At the r2SCAN+rVV10 level, Fr4SnTe2Se in Cm shows a density of 5.49 g/cm³ and an energy above competing phases of 51 meV/atom.
At the r2SCAN+rVV10 level, PbAl3Te4 in P-3m1, #164 shows an energy of formation of -0.39 eV/atom.